Formula & Space group & Case & Theory & Result \\
\hline
monoclinic Sr2HfSnO6 & No. 14 & n-type carriers & HSE06+SOC & Seebeck coefficient at 300 K (doping 1e+18 per cm³) -374 μV/K; Seebeck coefficient at 300 K (doping 1e+19 per cm³) -186 μV/K; Seebeck coefficient at 300 K (doping 1e+20 per cm³) -57 μV/K \\
TiO2 & Pnma & electrons & HSE06+SOC & Seebeck coefficient at 300 K (doping 1e+18 per cm³) -687 μV/K; Seebeck coefficient at 300 K (doping 1e+19 per cm³) -489 μV/K; Seebeck coefficient at 300 K (doping 1e+20 per cm³) -292 μV/K; Seebeck coefficient at 300 K (doping 1e+21 per cm³) -108 μV/K \\
rhombohedral ordered Ga0.25Al1.75O3 & No. 148 & n-type carriers & HSE06+SOC & Seebeck coefficient at 300 K (doping 1e+18 per cm³) -377 μV/K; Seebeck coefficient at 300 K (doping 1e+19 per cm³) -189 μV/K; Seebeck coefficient at 300 K (doping 1e+20 per cm³) -56 μV/K \\
cubic GeF3 & No. 225 & hole transport & HSE06+SOC & Seebeck coefficient at 300 K (doping 1e+18 per cm³) 709 μV/K; Seebeck coefficient at 300 K (doping 1e+19 per cm³) 510 μV/K; Seebeck coefficient at 300 K (doping 1e+20 per cm³) 312 μV/K; Seebeck coefficient at 300 K (doping 1e+21 per cm³) 116 μV/K \\
monoclinic LiBa2AlS4 & No. 11 & n-type carriers & r²SCAN+SOC & Seebeck coefficient at 300 K (doping 1e+18 per cm³) -413 μV/K; Seebeck coefficient at 300 K (doping 1e+19 per cm³) -222 μV/K; Seebeck coefficient at 300 K (doping 1e+20 per cm³) -73 μV/K \\
orthorhombic InTiF5 & No. 71 & hole transport & HSE06+SOC & Seebeck coefficient at 300 K (doping 1e+18 per cm³) 571 μV/K; Seebeck coefficient at 300 K (doping 1e+19 per cm³) 374 μV/K; Seebeck coefficient at 300 K (doping 1e+20 per cm³) 190 μV/K; Seebeck coefficient at 300 K (doping 1e+21 per cm³) 61 μV/K \\
orthorhombic Si2Te & No. 63 & n-type carriers & HSE06+SOC & Seebeck coefficient at 300 K (doping 1e+18 per cm³) -41 μV/K; Seebeck coefficient at 300 K (doping 1e+19 per cm³) -150 μV/K; Seebeck coefficient at 300 K (doping 1e+20 per cm³) -81 μV/K; Seebeck coefficient at 300 K (doping 1e+21 per cm³) -43 μV/K \\
Ba3Ga2Sb4 & C2/m & electrons & HSE06+SOC & Seebeck coefficient at 300 K (doping 1e+20 per cm³) -11 μV/K; Seebeck coefficient at 300 K (doping 1e+21 per cm³) -12 μV/K \\